DFT results

Formula; Symmetry; Functional; Bulk modulus [GPa]
N2RhTi4; Cmcm, #63; DFT (r2SCAN); 222